First-principles data

Calculations on holes in Ag2BeSnSe4 (I-4, tetragonal) with HSE06 + spin-orbit coupling yield a highest power factor over relaxation time (300 K) of 14 ×10¹⁰ W/(m K² s), a highest power factor over relaxation time (600 K) of 35 ×10¹⁰ W/(m K² s) and a highest power factor over relaxation time (900 K) of 51 ×10¹⁰ W/(m K² s).
Calculations on electrons in LiSmCu2P2 (P-3m1, trigonal) with r2SCAN + spin-orbit coupling (remark: The undoped crystal's own electrons and holes change the coefficient by 10 μV/K or more up to 10²⁰ per cm³ at 300 K, up to 10²¹ at 600 K and up to 10²¹ at 900 K, and the second set's often at heavier doping and lower temperature too. Those values hang on the overlap, and on giving electrons and holes the same relaxation time. r2SCAN can close a real gap. In the DFT code and without spin-orbit coupling, HSE06 gives these bands no gap) yield a highest power factor over relaxation time (300 K) of 0.96 ×10¹⁰ W/(m K² s), a highest power factor over relaxation time (600 K) of 3.9 ×10¹⁰ W/(m K² s) and a highest power factor over relaxation time (900 K) of 8.2 ×10¹⁰ W/(m K² s).
With HSE06 + spin-orbit coupling, we obtain for holes in beta-potassium ditelluride (P6_3/mmc, hexagonal) a highest power factor over relaxation time (300 K) of 2.8 ×10¹⁰ W/(m K² s).
Calculations on holes in BaSn3Te4 (Cmmm) with HSE06 + spin-orbit coupling yield a highest power factor over relaxation time (300 K) of 23 ×10¹⁰ W/(m K² s), a highest power factor over relaxation time (600 K) of 52 ×10¹⁰ W/(m K² s) and a highest power factor over relaxation time (900 K) of 69 ×10¹⁰ W/(m K² s).
Calculations on holes in NaTbSe2 (R-3m, rhombohedral) with r2SCAN + spin-orbit coupling yield a highest power factor over relaxation time (300 K) of 7.5 ×10¹⁰ W/(m K² s), a highest power factor over relaxation time (600 K) of 20 ×10¹⁰ W/(m K² s) and a highest power factor over relaxation time (900 K) of 33 ×10¹⁰ W/(m K² s).
With HSE06 + spin-orbit coupling, we obtain for holes in CoAs2 (P21/c) a highest power factor over relaxation time (with a coefficient of at least 100 microvolt per K, 300 K) of 9.3 ×10¹⁰ W/(m K² s) and a highest power factor over relaxation time (with a coefficient of at least 100 microvolt per K, 600 K) of 36 ×10¹⁰ W/(m K² s).
With r2SCAN + spin-orbit coupling, we obtain for electrons in Sr5Se4S (I4/mmm) a highest power factor over relaxation time (300 K) of 10 ×10¹⁰ W/(m K² s), a highest power factor over relaxation time (600 K) of 27 ×10¹⁰ W/(m K² s) and a highest power factor over relaxation time (900 K) of 50 ×10¹⁰ W/(m K² s).
With r2SCAN + spin-orbit coupling, we obtain for holes in tripotassium hydrogen diselenate (K3HSe2O8) (C2/c, monoclinic) (remark: The holes are so heavy that they may hop rather than move in bands, which the calculation assumes) a highest power factor over relaxation time (300 K) of 6.2 ×10¹⁰ W/(m K² s).
Calculations on holes in Hf2Ni2GaSb (I-42d, tetragonal) with HSE06 + spin-orbit coupling yield a highest power factor over relaxation time (300 K) of 16 ×10¹⁰ W/(m K² s), a highest power factor over relaxation time (600 K) of 40 ×10¹⁰ W/(m K² s) and a highest power factor over relaxation time (900 K) of 58 ×10¹⁰ W/(m K² s).
With HSE06 + spin-orbit coupling, we obtain for electrons in MgInGaTe4 (I-4, tetragonal) a highest power factor over relaxation time (300 K) of 11 ×10¹⁰ W/(m K² s), a highest power factor over relaxation time (600 K) of 37 ×10¹⁰ W/(m K² s) and a highest power factor over relaxation time (900 K) of 64 ×10¹⁰ W/(m K² s).
Calculations on holes in ordered Ga0.5Al0.5Sb (P-4m2, tetragonal) with r2SCAN + spin-orbit coupling (remark: The undoped crystal's own electrons and holes change the coefficient by 10 μV/K or more up to 10¹⁸ per cm³ at 600 K and up to 10¹⁹ at 900 K, and the second set's often at heavier doping and lower temperature too. Those values hang on the gap, and on giving electrons and holes the same relaxation time. r2SCAN usually makes a gap too narrow. HSE06 gives these bands a gap of 0.86 eV) yield a highest power factor over relaxation time (with a coefficient of at least 100 microvolt per K, 600 K) of 16 ×10¹⁰ W/(m K² s) and a highest power factor over relaxation time (with a coefficient of at least 100 microvolt per K, 900 K) of 36 ×10¹⁰ W/(m K² s).
With r2SCAN + spin-orbit coupling, we obtain for holes in barium hexafluoroplumbate (BaPbF6) (R-3, rhombohedral) (remark: The holes are so heavy that they may hop rather than move in bands, which the calculation assumes) a highest power factor over relaxation time (300 K) of 18 ×10¹⁰ W/(m K² s), a highest power factor over relaxation time (600 K) of 19 ×10¹⁰ W/(m K² s) and a highest power factor over relaxation time (900 K) of 19 ×10¹⁰ W/(m K² s).
Calculations on holes in ordered Mg0.125Zn0.875Se (F-43m, cubic) with r2SCAN + spin-orbit coupling yield a highest power factor over relaxation time (300 K) of 7.3 ×10¹⁰ W/(m K² s), a highest power factor over relaxation time (600 K) of 24 ×10¹⁰ W/(m K² s) and a highest power factor over relaxation time (900 K) of 42 ×10¹⁰ W/(m K² s).
Calculations on holes in InAsS (P21/m) with r2SCAN + spin-orbit coupling (remark: The undoped crystal's own electrons and holes change the coefficient by 10 μV/K or more up to 10²⁰ per cm³ at 300 K, up to 10²⁰ at 600 K and up to 10²⁰ at 900 K, and the second set's often at heavier doping and lower temperature too. Those values, of which some even have their sign reversed, hang on the overlap, and on giving electrons and holes the same relaxation time. r2SCAN can close a real gap. HSE06 gives these bands no gap) yield a highest power factor over relaxation time (300 K) of 3.0 ×10¹⁰ W/(m K² s), a highest power factor over relaxation time (600 K) of 9.3 ×10¹⁰ W/(m K² s) and a highest power factor over relaxation time (900 K) of 17 ×10¹⁰ W/(m K² s).
With HSE06 + spin-orbit coupling, we obtain for electrons in SrLaTa2O3N3 (P1, triclinic) a highest power factor over relaxation time (with a coefficient of at least 100 microvolt per K, 300 K) of 5.2 ×10¹⁰ W/(m K² s) and a highest power factor over relaxation time (with a coefficient of at least 100 microvolt per K, 600 K) of 20 ×10¹⁰ W/(m K² s).
With HSE06 + spin-orbit coupling, we obtain for holes in Nb2Ru3Ge2 (R3m, rhombohedral) a highest power factor over relaxation time (300 K) of 13 ×10¹⁰ W/(m K² s), a highest power factor over relaxation time (600 K) of 34 ×10¹⁰ W/(m K² s) and a highest power factor over relaxation time (900 K) of 64 ×10¹⁰ W/(m K² s).
With HSE06 + spin-orbit coupling, we obtain for holes in Ca3Al2As4 (C2/c, monoclinic) a highest power factor over relaxation time (300 K) of 2.8 ×10¹⁰ W/(m K² s), a highest power factor over relaxation time (600 K) of 7.4 ×10¹⁰ W/(m K² s) and a highest power factor over relaxation time (900 K) of 13 ×10¹⁰ W/(m K² s).
Calculations on holes in tribarium silicate (Ba3SiO5) (P-43m, cubic) with r2SCAN + spin-orbit coupling yield a highest power factor over relaxation time (300 K) of 66 ×10¹⁰ W/(m K² s), a highest power factor over relaxation time (600 K) of 110 ×10¹⁰ W/(m K² s) and a highest power factor over relaxation time (900 K) of 130 ×10¹⁰ W/(m K² s).
With r2SCAN + spin-orbit coupling, we obtain for electrons in GaTiSbO6 (P42nm) a highest power factor over relaxation time (300 K) of 5.3 ×10¹⁰ W/(m K² s), a highest power factor over relaxation time (600 K) of 15 ×10¹⁰ W/(m K² s) and a highest power factor over relaxation time (900 K) of 27 ×10¹⁰ W/(m K² s).
Calculations on electrons in ZnIn4P4S (R3m, rhombohedral) with r2SCAN + spin-orbit coupling yield a highest power factor over relaxation time (300 K) of 1.3 ×10¹⁰ W/(m K² s), a highest power factor over relaxation time (600 K) of 3.4 ×10¹⁰ W/(m K² s) and a highest power factor over relaxation time (900 K) of 6.7 ×10¹⁰ W/(m K² s).
Calculations on electrons in InAlO3 (Pnma, orthorhombic) with r2SCAN + spin-orbit coupling yield a highest power factor over relaxation time (300 K) of 2.3 ×10¹⁰ W/(m K² s), a highest power factor over relaxation time (600 K) of 6.2 ×10¹⁰ W/(m K² s) and a highest power factor over relaxation time (900 K) of 11 ×10¹⁰ W/(m K² s).
With r2SCAN + spin-orbit coupling, we obtain for electrons in double perovskite LiBa2ReO6 (Fm-3m) a highest power factor over relaxation time (300 K) of 13 ×10¹⁰ W/(m K² s), a highest power factor over relaxation time (600 K) of 30 ×10¹⁰ W/(m K² s) and a highest power factor over relaxation time (900 K) of 37 ×10¹⁰ W/(m K² s).
With r2SCAN + spin-orbit coupling, we obtain for holes in BaZnTe2O7 (Ama2, orthorhombic) a highest power factor over relaxation time (300 K) of 14 ×10¹⁰ W/(m K² s), a highest power factor over relaxation time (600 K) of 26 ×10¹⁰ W/(m K² s) and a highest power factor over relaxation time (900 K) of 32 ×10¹⁰ W/(m K² s).
With r2SCAN + spin-orbit coupling, we obtain for electrons in BaSrMgWO6 (F-43m, cubic) a highest power factor over relaxation time (300 K) of 23 ×10¹⁰ W/(m K² s), a highest power factor over relaxation time (600 K) of 49 ×10¹⁰ W/(m K² s) and a highest power factor over relaxation time (900 K) of 57 ×10¹⁰ W/(m K² s).
With HSE06 + spin-orbit coupling, we obtain for holes in YInS3 (P2_1/m, monoclinic) a highest power factor over relaxation time (300 K) of 8.4 ×10¹⁰ W/(m K² s) and a highest power factor over relaxation time (600 K) of 15 ×10¹⁰ W/(m K² s).
Calculations on holes in La2Hf2O5S2 (I4/mmm, tetragonal) with r2SCAN + spin-orbit coupling yield a highest power factor over relaxation time (300 K) of 6.0 ×10¹⁰ W/(m K² s), a highest power factor over relaxation time (600 K) of 21 ×10¹⁰ W/(m K² s) and a highest power factor over relaxation time (900 K) of 42 ×10¹⁰ W/(m K² s).
With HSE06 + spin-orbit coupling, we obtain for electrons in Ca2PdF6 (Cmce) (remark: The electrons are so heavy that they may hop rather than move in bands, which the calculation assumes) a highest power factor over relaxation time (600 K) of 1.6 ×10¹⁰ W/(m K² s) and a highest power factor over relaxation time (900 K) of 1.1 ×10¹⁰ W/(m K² s).
Calculations on electrons in δ-aluminum hydroxide with HSE06 + spin-orbit coupling yield a highest power factor over relaxation time (300 K) of 2.7 ×10¹⁰ W/(m K² s), a highest power factor over relaxation time (600 K) of 7.6 ×10¹⁰ W/(m K² s) and a highest power factor over relaxation time (900 K) of 14 ×10¹⁰ W/(m K² s).
With HSE06 + spin-orbit coupling, we obtain for electrons in ordered Mg0.5Hg0.5Te (P-4m2, tetragonal) a highest power factor over relaxation time (with a coefficient of at least 100 microvolt per K, 300 K) of 1.3 ×10¹⁰ W/(m K² s), a highest power factor over relaxation time (with a coefficient of at least 100 microvolt per K, 600 K) of 3.6 ×10¹⁰ W/(m K² s) and a highest power factor over relaxation time (with a coefficient of at least 100 microvolt per K, 900 K) of 17 ×10¹⁰ W/(m K² s).
With r2SCAN + spin-orbit coupling, we obtain for holes in ordered BeSe0.5S0.5 (I-42d, tetragonal) a highest power factor over relaxation time (with a coefficient of at least 100 microvolt per K, 300 K) of 9.9 ×10¹⁰ W/(m K² s).
Calculations on electrons in Ta3Sb(PO4)6 (R3, rhombohedral) with HSE06 + spin-orbit coupling (remark: The electrons are so heavy that they may hop rather than move in bands, which the calculation assumes) yield a highest power factor over relaxation time (300 K) of 5.3 ×10¹⁰ W/(m K² s), a highest power factor over relaxation time (600 K) of 4.8 ×10¹⁰ W/(m K² s) and a highest power factor over relaxation time (900 K) of 4.0 ×10¹⁰ W/(m K² s).
With HSE06 + spin-orbit coupling, we obtain for holes in BaLa2MgO5 (Immm, orthorhombic) a highest power factor over relaxation time (300 K) of 18 ×10¹⁰ W/(m K² s), a highest power factor over relaxation time (600 K) of 28 ×10¹⁰ W/(m K² s) and a highest power factor over relaxation time (900 K) of 30 ×10¹⁰ W/(m K² s).